Calculated properties

Within r2SCAN+rVV10, the (010) surface of InGaSe3 [Cm] is found to have a surface ionisation energy of 5.93 eV. Within r2SCAN meta-GGA, a (1 3 -1) slab of monoclinic Na4HgO3 [C2/c, #15] is found to have a surface ionisation energy of 3.09 eV. A (1 2 2) slab of triclinic Na2Cu5Si4O14 [P-1, #2] (outermost layer O (out of SiO), subsurface O, Si, Si (out of SiO) and O, from the bulk band edges) was studied in r2SCAN meta-GGA, where its surface ionisation energy equals 6.44 eV. The (101) surface of BiS2 [P21] (ending in S over Bi, from the bulk band edges) was studied in HSE06 hybrid DFT, where its surface ionisation energy equals 5.67 eV. Within r2SCAN+rVV10, a (1 1 0) slab of tetragonal MgHgTe2 [I-42d, #122] is found to have a surface ionisation energy of 5.61 eV. A (11-20) slab of rhombohedral Sr2AsI [R-3m, #166] (d_slab = 18.2 Å) was studied in DFT (PBEsol), where its surface ionisation energy equals 3.53 eV. A (1 0 3) slab of orthorhombic BiInS3 [Pnma, #62] (outermost layer S, subsurface 3 S, from the bulk band edges) was studied in r2SCAN+rVV10, where its surface ionisation energy equals 6.61 eV. Within r2SCAN+U, the (110) surface of Sr2CoTaO6 [Fm-3m] (ending in half a plane of O over Sr2CoTaO2, from the bulk band edges) is found to have a surface ionisation energy of 6.65 eV. Within HSE06 hybrid DFT, a (2 0 -1) slab of monoclinic CoCr2Se4 [C2/m, #12] (outermost layer Se, subsurface Cr, from the bulk band edges) is found to have a surface ionisation energy of 5.68 eV. A (1 0 -1) slab of monoclinic Ge2TeS [P21/m, #11] (outermost layer Ge, subsurface S, from the bulk band edges) was studied in HSE06 hybrid DFT, where its surface ionisation energy equals 4.51 eV. Within HSE06 hybrid DFT, the (11-2) surface of BaCr(PO4)2 [C2/m] (ending in O over O and 2 O, from the bulk band edges) is found to have a surface ionisation energy of 8.92 eV. Within r2SCAN meta-GGA, the (100) surface of LiCa4B3N6 [Im-3m] (ending in half a plane of Ca over N, from the bulk band edges) is found to have a surface ionisation energy of 2.26 eV. Within HSE06 hybrid DFT, a (01-12) slab of rhombohedral Cs2NaAl3F12 [R-3m, #166] (outermost layer 2 F, subsurface F, from the bulk band edges) is found to have a surface ionisation energy of 10.35 eV. Within r2SCAN meta-GGA, the (111) surface of Sr3CaCu4O8 [Pmmm] (ending in CuO over SrO, CuO and CaO, from the bulk band edges) is found to have a surface ionisation energy of 4.80 eV. Within HSE06 hybrid DFT, the (010) surface of Pb3S2Se [P21/m] (6.3 Å film) is found to have a surface ionisation energy of 4.86 eV. A (10-10) slab of trigonal LaTiSbO6 [P-31c, #163] (outermost layer half a plane of La2O4, subsurface TiSb, from the bulk band edges) was studied in r2SCAN meta-GGA, where its surface ionisation energy equals 6.90 eV. Within r2SCAN+rVV10, a (0 1 1) slab of triclinic C12H7O3F [P-1, #2] is found to have a surface ionisation energy of 5.62 eV. A (1 1 0) slab of monoclinic BaSnGeO5 [C2/c, #15] (outermost layer O, subsurface Ba, from the bulk band edges) was studied in r2SCAN meta-GGA, where its surface ionisation energy equals 7.39 eV. The (001) surface of Ca2Sb2S5 [P21/c] (ending in Sb over S, Sb and S, from the bulk band edges) was studied in HSE06 hybrid DFT, where its surface ionisation energy equals 5.56 eV. A (1 1 1) slab of triclinic Y4Zr3O12 [P-1, #2] was studied in r2SCAN meta-GGA, where its surface ionisation energy equals 6.34 eV. The (110) surface of Sr3CuIrO6 [C2/c] (ending in O over Sr, from the bulk band edges) was studied in r2SCAN meta-GGA, where its surface ionisation energy equals 3.44 eV. A (0 1 0) slab of triclinic GaV2O5 [P-1, #2] (outermost layer 2 O, subsurface 2 O and GaVO2, from the bulk band edges) was studied in r2SCAN meta-GGA, where its surface ionisation energy equals 5.02 eV. A (2 0 -1) slab of α-MnC2O4·2H2O (outermost layer MnC2O4, subsurface 2 H, from the bulk band edges) was studied in r2SCAN+U+rVV10, where its surface ionisation energy equals 5.61 eV. Ti substituting for Hf in a sheet of HfS2 (25% Ti) was studied in DFT (PBEsol), where its ionisation energy equals 6.15 eV. A (0001) slab of trigonal Na2GeTeO6 [P-31c, #163] was studied in r2SCAN meta-GGA, where its surface ionisation energy equals 5.19 eV. Within HSE06 hybrid DFT, a (1 1 0) slab of tetragonal vanadium dioxide [I4/m, #87] (outermost layer O, subsurface V, from the bulk band edges) is found to have a surface ionisation energy of 7.35 eV. A (0 0 1) slab of monoclinic NaGaCr2O8 [C2/m, #12] (outermost layer half a plane of Na, subsurface O, from the bulk band edges) was studied in HSE06 hybrid DFT, where its surface ionisation energy equals 7.21 eV. Within r2SCAN+rVV10, a (2 2 1) slab of orthorhombic SrCa3Te4 [Cmmm, #65] (outermost layer SrCaTe2, subsurface Ca2Te2, from the bulk band edges) is found to have a surface ionisation energy of 4.64 eV. A (0 0 1) slab of monoclinic lithium trititanate [P21/m, #11] was studied in r2SCAN+rVV10, where its surface ionisation energy equals 7.34 eV. A (0 0 1) slab of monoclinic Mn2Si(P2O7)2 [C2/c, #15] (outermost layer O, subsurface O and P, from the bulk band edges) was studied in r2SCAN+U, where its surface ionisation energy equals 7.67 eV. Within r2SCAN meta-GGA, a (1 1 1) slab of cubic samaria [Ia-3, #206] (remark: 4f levels left out) is found to have a surface ionisation energy of 5.46 eV. A (0 1 0) slab of monoclinic Ba2ZnO3 [C2/c, #15] (outermost layer half a plane of Zn4O2, subsurface Ba2O3, from the bulk band edges) was studied in HSE06 hybrid DFT, where its surface ionisation energy equals 4.89 eV.